Simulation summary

| Compound | Symmetry | Case | Functional | Result |
|---|---|---|---|---|
| ZrTaNb6 | Amm2 | - | PBEsol+DMFT | largest lasting moment of a d shell in the paramagnet 0.162 μB; largest instantaneous moment of a d shell 1.755 μB; mass enhancement of the quasiparticles 1.098 |
| VHf₂SSe₅ | Cm | on the lattice of VPt2SSe5 | PBEsol+DMFT | largest lasting moment of a d shell in the paramagnet 1.217 μB; largest instantaneous moment of a d shell 2.055 μB; mass enhancement of the quasiparticles 1.954 |
| Mn₂CoN | P6̄m2 | on the lattice of Mn2IrN | PBEsol+DMFT | largest lasting moment of a d shell in the paramagnet 1.381 μB; largest instantaneous moment of a d shell 2.472 μB; mass enhancement of the quasiparticles 2.700 |
| TiAgZn | P-6m2 | - | PBEsol+DMFT | largest lasting moment of a d shell in the paramagnet 0.292 μB; largest instantaneous moment of a d shell 1.751 μB; mass enhancement of the quasiparticles 1.250 |
| hexagonal Mn₅Ge₃ | - | +1.2% biaxial strain in the (0001) plane | PBEsol+DMFT | largest lasting moment of a d shell in the paramagnet 2.932 μB; largest instantaneous moment of a d shell 3.238 μB |
| MnIr₄CuGa₂ | P4/mmm | - | PBEsol+DMFT | largest lasting moment of a d shell in the paramagnet 3.586 μB; largest instantaneous moment of a d shell 3.753 μB |
| V₂Pt₂Se₅Te₃ | P3m1 | - | PBEsol+DMFT | largest lasting moment of a d shell in the paramagnet 1.748 μB; largest instantaneous moment of a d shell 2.302 μB; mass enhancement of the quasiparticles 2.647 |
| Ti₆SnPb | Pm3̄ | 1 + 1 superlattice | PBEsol+DMFT | largest lasting moment of a d shell in the paramagnet 0.354 μB; largest instantaneous moment of a d shell 1.702 μB; mass enhancement of the quasiparticles 1.374 |